First-principles data

rhombohedral Ga3In2P5 [R3m] by GGA-PBE => unit cell volume (hexagonal axes) 692.0 Å³, number of formula units Z 3
trigonal MgBeSe2 [P3m1] by LDA => unit cell volume 82.71 Å³, number of atoms in the cell 4
Hf2Sn2S3Se5 [Cm] by r2SCAN+D3(BJ) => unit cell volume 594.9 Å³, number of formula units Z 2, volume per atom 24.79 Å³
triclinic AgPd(IO3)3 [P-1] by AM05 (remark: it relaxed far from the starting structure) => unit cell volume (28 atoms) 464.2 Å³
monoclinic WSeTe [Cm] by rVV10 => unit cell volume (Z = 4) 287.8 Å³
monoclinic Cs7LiPb8 [C2/c] by r2SCAN+rVV10 => unit cell volume (64 atoms) 2885 Å³, volume per atom 45.08 Å³
orthorhombic Ta2NbAsSb2 [Amm2] by r2SCAN+D3(BJ) => unit cell volume 235.1 Å³, number of atoms in the cell 12
WC-type molybdenum monocarbide by GGA-PBEsol => unit cell volume (Z = 1) 20.35 Å³
orthorhombic Ru3Al2Ge4 [Cmcm] by r²SCAN => unit cell volume (36 atoms) 543.6 Å³
monoclinic MgPb2SnSe4 [C2/m] by r²SCAN => unit cell volume (Z = 2) 428.4 Å³
Cu3Au-type ZrIr3 by revPBE => unit cell volume (Z = 1) 63.51 Å³
UO2Br2 [R-3m] by r2SCAN+rVV10 => unit cell volume (hexagonal axes, 15 atoms) 331.9 Å³